Compound, Space group, Functional, Result, experiment
monoclinic VNiSi, "P2₁/m, No. 11", r²SCAN, ΔE_hull 12 meV atom⁻¹; cohesive energy E_c 5.27 eV atom⁻¹; N(E_F) 0.53 per eV per atom; γ_band 3.75 mJ/(mol K²); ρ 6.27 g/cm^3, -
tetragonal SrNiSnGe₂, "I4mm, No. 107", r²SCAN, ΔE_hull 51 meV atom⁻¹; cohesive energy E_c 3.91 eV atom⁻¹; N(E_F) 0.38 per eV per atom; γ_band 4.45 mJ/(mol K²); ρ 6.52 g/cm^3; energy of formation including the spin-orbit interaction -0.415 eV atom⁻¹, -
tetragonal Ca₄Sb₂N, "I4/mmm, No. 139", r2SCAN+rVV10, ΔE_hull 58 meV atom⁻¹; cohesive energy E_c 3.95 eV atom⁻¹; N(E_F) 0.41 per eV per atom; γ_band 6.72 mJ/(mol K²); ρ 3.85 g/cm^3; energy of formation including the spin-orbit interaction -1.210 eV atom⁻¹, -
cubic CrMnRhGa, "F-43m, No. 216", r²SCAN, ΔE_hull 0.0 meV atom⁻¹; cohesive energy E_c 4.19 eV atom⁻¹; N(E_F) 0.37 per eV per atom; γ_band 3.48 mJ/(mol K²); ρ 8.41 g/cm^3, -
tetragonal ordered HgTe₀.₂₅Se₀.₅S₀.₂₅, "I-42m, No. 121", "r2SCAN, harmonic", "upper edge divided by lower edge of the lowest-frequency gap in the r2SCAN phonon spectrum (set to 1 without a gap) 1.15; r2SCAN-calculated energy of zero-point motion 19.4 meV atom⁻¹; S_vib(298 K, r2SCAN) 102.2 J/(mol K)", -
hexagonal Pd₆In₂SnSb, "P-6m2, No. 187", PBEsol+DMFT, electronic specific-heat coefficient γ 11.59 mJ/(mol K²), -
cubic HfV₄Mo, "F-43m, No. 216", r²SCAN, ΔE_hull 60 meV atom⁻¹; cohesive energy E_c 5.13 eV atom⁻¹; N(E_F) 1.67 per eV per atom; γ_band 23.64 mJ/(mol K²); ρ 8.79 g/cm^3; energy of formation including the spin-orbit interaction -0.021 eV atom⁻¹, -
AcSbS3, P21/c, "PET-OMat, harmonic, at constant volume, on a structure that the potential relaxed and DFT didn't", "lattice specific heat C_v at 298 K (harmonic phonons, ML potential) 117.0 J/(mol K)", -
monoclinic NiGa₂S₄, "C2, No. 5", r²SCAN, "constant-volume heat capacity (Cv, 50 K) 37.8 J/(mol K); constant-volume heat capacity (Cv, 100 K) 84.0 J/(mol K); constant-volume heat capacity (Cv, 200 K) 136.5 J/(mol K); constant-volume heat capacity (Cv, 298 K) 155.4 J/(mol K); constant-volume heat capacity (Cv, 600 K) 169.4 J/(mol K); constant-volume heat capacity (Cv, 1000 K) 172.9 J/(mol K)", -
orthorhombic CoB, "Cmcm, No. 63", PET-OMAD-S (machine-learned potential), lowest zone-center optical phonon frequency (negative if imaginary) 223.1 1/cm; directionally averaged linear coefficient of thermal expansion (CTE) at room temperature 7.591 ppm/K; Grüneisen γ(300 K) 1.778; molar heat capacity at constant pressure and 300 K 36.12 J/(mol K); absolute entropy at 298.15 K 30.76 J/(mol K), "CoB (B27, Pnma): heat capacity 34.6 J/(mol K) (298 K), standard entropy 30.5 J/(mol K) (298 K)"
Ca3Ga3As4, P2/m, "PET-MAD, harmonic, on a structure that the potential relaxed and DFT didn't", MLIP ratio of the top to the bottom of the first phonon gap (1 if gapless) 1; MLIP zero-point energy E_ZPE 29.1 meV atom⁻¹; vibrational contribution to the entropy at T = 298 K (ML potential) 348 J/(mol K), -
Ti3RhIr2, P4/mmm, r²SCAN, ΔE_hull 26 meV atom⁻¹; cohesive energy E_c 6.51 eV atom⁻¹; N(E_F) 0.89 per eV per atom; γ_band 12.60 mJ/(mol K²); ρ 11.8 g/cm^3; energy of formation including the spin-orbit interaction -0.886 eV atom⁻¹, -
monoclinic CuPdTeO₆, "C2/c, No. 15", r²SCAN, "constant-volume heat capacity (Cv, 50 K) 20.7 J/(mol K); constant-volume heat capacity (Cv, 100 K) 59.4 J/(mol K); constant-volume heat capacity (Cv, 200 K) 124.2 J/(mol K); constant-volume heat capacity (Cv, 298 K) 163.8 J/(mol K); constant-volume heat capacity (Cv, 600 K) 205.2 J/(mol K); constant-volume heat capacity (Cv, 1000 K) 216.9 J/(mol K)", -
Sr2Ir4Ga3Sn, P-4m2, r²SCAN, ΔE_hull 53 meV atom⁻¹; cohesive energy E_c 4.97 eV atom⁻¹; N(E_F) 0.40 per eV per atom; γ_band 9.4 mJ/(mol K²); ρ 10.66 g/cm^3; energy of formation including the spin-orbit interaction -0.561 eV atom⁻¹, -
cubic LaCu₂In, "Fm-3m, No. 225", r²SCAN, vibrational entropy at 50 K 35.6 J/(mol K); vibrational entropy at 100 K 85.2 J/(mol K); vibrational entropy at 200 K 148.0 J/(mol K); vibrational entropy at 298 K 186.4 J/(mol K); vibrational entropy at 600 K 255.6 J/(mol K); vibrational entropy at 1000 K 306.4 J/(mol K), -
tetragonal ZrTa₂W, "P4/mmm, No. 123", r²SCAN, ΔE_hull 120 meV atom⁻¹; cohesive energy E_c 7.33 eV atom⁻¹; N(E_F) 1.34 per eV per atom; γ_band 12.64 mJ/(mol K²); ρ 14.2 g/cm^3; energy of formation including the spin-orbit interaction 0.060 eV atom⁻¹, -
monoclinic Ti₂V₂Mo, "C2/m, No. 12", r²SCAN, ΔE_hull 42 meV atom⁻¹; cohesive energy E_c 4.89 eV atom⁻¹; N(E_F) 1.25 per eV per atom; γ_band 14.75 mJ/(mol K²); ρ 6.39 g/cm^3, -
ilmenite-type CuVO₃, "R-3, No. 148", "r2SCAN+rVV10, harmonic, at constant volume", "constant-volume heat capacity at 298 K (r2SCAN, harmonic approximation) 95.5 J/(mol K)", -
vacancy-ordered double perovskite Cs₂PdI₆, -, r2SCAN+rVV10, "constant-volume heat capacity (Cv, 50 K) 153.0 J/(mol K); constant-volume heat capacity (Cv, 100 K) 198.0 J/(mol K); constant-volume heat capacity (Cv, 200 K) 216.9 J/(mol K); constant-volume heat capacity (Cv, 298 K) 220.5 J/(mol K); constant-volume heat capacity (Cv, 600 K) 223.2 J/(mol K); constant-volume heat capacity (Cv, 1000 K) 224.1 J/(mol K)", -
Pd5Ni4, Immm, PBEsol+DMFT, electronic specific-heat coefficient γ 141.21 mJ/(mol K²), -
cubic HfTiMoNi, "F-43m, No. 216", r²SCAN, ΔE_hull 80 meV atom⁻¹; cohesive energy E_c 5.56 eV atom⁻¹; N(E_F) 0.47 per eV per atom; γ_band 4.44 mJ/(mol K²); ρ 10.11 g/cm^3; energy of formation including the spin-orbit interaction -0.233 eV atom⁻¹, -
tetragonal Ta₅Mn₄Ru, "P4/mmm, No. 123", r²SCAN, ΔE_hull 2 meV atom⁻¹; cohesive energy E_c 6.09 eV atom⁻¹; N(E_F) 0.28 per eV per atom; γ_band 6.6 mJ/(mol K²); ρ 14.1 g/cm^3; energy of formation including the spin-orbit interaction -0.204 eV atom⁻¹, -
MgSiB, R3m, r²SCAN, ΔE_hull 103 meV atom⁻¹; cohesive energy E_c 4.24 eV atom⁻¹; N(E_F) 0.17 per eV per atom; γ_band 1.23 mJ/(mol K²); ρ 2.50 g/cm^3, -
Zr2Si, I4/mcm, r²SCAN, heat capacity at constant pressure (T = 300 K) 69.9 J/(mol K); specific heat capacity at room temperature 0.332 J g⁻¹ K⁻¹; electronic heat capacity 0.9 J/(mol K), -